PBEsol with the coupling to phonons gives CuSe₂ (Pa3̄) an electronic specific heat coefficient γ of 7.46 mJ/(mol K²).